When Sc_Si–Hᵢ in 4H-SiC (P6₃mc, no. 186) is calculated with HSE06 hybrid DFT, the pair binding energy for Fermi level at the valence band maximum (positive = bound) is 1.36 eV, the pair binding energy for Fermi level in the middle of the gap (positive = bound) is 1.83 eV, the pair binding energy for Fermi level at the conduction band minimum (positive = bound) is 0.15 eV and the pair binding energy for neutral defects (positive = bound) is 3.70 eV.

We ran r2SCAN with HSE06 band edges on the Alᵢ defect in SrAl₂S₄ (Fddd, no. 70) and found that its (3+/2+) charge transition level above the VBM is 1.62 eV, its (3+/2+) charge transition level below the CBM is 3.19 eV, its (2+/+) charge transition level above the VBM is 1.70 eV, its (2+/+) charge transition level below the CBM is 3.12 eV, its (+/-) charge transition level above the VBM is 3.28 eV and its (+/-) charge transition level below the CBM is 1.54 eV.

We ran SevenNet-0 (machine-learned potential) on AgSnGaF₆ (P312, no. 149) (under biaxial strain of -3% in the (112̄0) plane) and found that its V/N is 15.7 Å³ per atom.

We ran r2SCAN meta-GGA on Gd₃ReO₇ (Cmcm, no. 63) (remark: has imaginary modes) and found that its most negative vibrational frequency of the lattice is -81 cm⁻¹ and its maximum phonon frequency is 811 cm⁻¹.